Crystal, Symmetry, Functional, Remark, Result
SnGeSiO6, "P312, #149", r²SCAN, signs depend on the cell's orientation, piezoelectric strain constant d14 0.7 pC/N; piezoelectric strain constant d22 0.5 pC/N
La6MnSn2S14, P3, r²SCAN and PBEsol+U, signs depend on the cell's orientation, piezoelectric strain constant d11 -0.3 pC/N; piezoelectric strain constant d14 0.0 pC/N; piezoelectric strain constant d15 -2.7 pC/N; piezoelectric strain constant d22 0.4 pC/N; piezoelectric strain constant d31 -19.9 pC/N; piezoelectric strain constant d33 46.9 pC/N
Ca4SmO(BO3)3, "Cm, #8", r²SCAN, signs depend on the cell's orientation, piezoelectric strain constant d31 3.1 pC/N; piezoelectric strain constant d32 3.2 pC/N; piezoelectric strain constant d33 -3.8 pC/N; piezoelectric strain constant d35 -0.7 pC/N
ordered Hf0.5Zr0.5Se0.5S2.5, "Pm, #6", r²SCAN+rVV10 and r²SCAN, signs depend on the cell's orientation, piezoelectric strain constant d31 0.1 pC/N; piezoelectric strain constant d32 -0.1 pC/N; piezoelectric strain constant d33 1.5 pC/N; piezoelectric strain constant d35 -0.9 pC/N